Computed values

At the r2SCAN level, Mg₂(BO₃)F (Pnma) shows a bandgap at 300 K computed with the r²SCAN functional of 4.12 eV.